Computed values

With HSE06+SOC, we obtain for p-type transport in monoclinic Be3K4O5 (space group C2/c) (remark: The holes are so heavy that they may hop rather than move in bands, which the calculation assumes) a maximum S²σ/τ at 300 K of 5.6 ×10¹⁰ W/(m K² s), a maximum S²σ/τ at 600 K of 7.8 ×10¹⁰ W/(m K² s) and a maximum S²σ/τ at 900 K of 9.4 ×10¹⁰ W/(m K² s). With r2SCAN with HSE06 band edges, we obtain for the S vacancy in monoclinic In2ZnAg2S5 (space group Cm) (on the 2a site, fractional coordinates 0.71, 0, 0.47) an unpaired-electron count n_unp at a net charge of +2 of 0.00, an unpaired-electron count n_unp at a net charge of 0 of 0.00 and an unpaired-electron count n_unp at a net charge of -1 of 1. Calculations on tetragonal Rh4Ca2Sb3As (space group P-4m2) with r²SCAN yield a Rh–As nearest-neighbor distance of 2.55 Å, a Rh–Sb nearest-neighbor distance of 2.55 Å and a Ca–Rh nearest-neighbor distance of 3.37 Å. With r2SCAN with HSE06 band edges, we obtain for a Dy-on-Rb antisite in rhombohedral DyRbO2 (space group R-3m) (remark: further charges may be stable) a 300 K emission peak width (FWHM) for capture of a VBM hole by the +1 charge state of 0.66 eV.